Simulation summary

compound & space group & method & remark & ΔE relative to R-3m [meV/atom] \\
\hline
ZrSe2 & P63/mmc & LDA & doubtful: it includes the strain energy of another functional's geometry & 134.5 \\